Crystal; Symmetry; Method; Remark; M_tot per f.u. [Bohr magnetons]
Ir2Ni4Ca; I4/mmm; r2SCAN; -; 0.00
NiRhO3; R3c; r2SCAN; -; 1.0
LiCuMgSnS4; I-4; HSE06; -; 0.00
CaK6Cl8; Fm-3m; r2SCAN; -; 0.00
WTeS; F-43m; r2SCAN; -; 0.34
ScKTeS; R3m; r2SCAN+rVV10; -; 0.00
Y3Fe4S8; C2; r2SCAN; -; 0.00
Sn2CoFe; P4/mmm; OFR2; another spin order may be lower; 1.54
Al2SeO6; P4_2/mnm; r2SCAN; -; 0.00
AlCoO3; C2/m; r2SCAN+U; -; 0.00
CrLiCs2H6; P-3m1; MS2; other calculations of this phase find no net moment; 3.0
BiSnRh4; Pmn2_1; r2SCAN+rVV10; -; 0.00
AlInI3; P2_1/c; r2SCAN; -; 0.00
Pd3Cd4Ga; I4/mcm; r2SCAN; -; 0.00
Ni7GdO12; Im-3; r2SCAN; the magnetic order is undecided; 0.00
Yb2LaN3; R-3m; r2SCAN; -; 0.00
SnMgCs2Te4; I-42m; r2SCAN+rVV10; -; 0.00
NaTaWN4; Pm; r2SCAN; -; 0.00
Y4AsTe3; Cmmm; r2SCAN+rVV10; -; 0.00
Ta2BiCsO7; Pmc2_1; r2SCAN; -; 0.00
Mg6Li4Rb5H7F14; Cmmm; r2SCAN+rVV10; -; 0.00
AgCo4Ir; P3m1; PBEsol+SOC; another spin order may be lower; 6.83
Sr3CoC3N3; P6_3/m; r2SCAN; -; 0.00
SnCu2SiO6; Pmm2; PBEsol+SOC; not the ground state; 1.91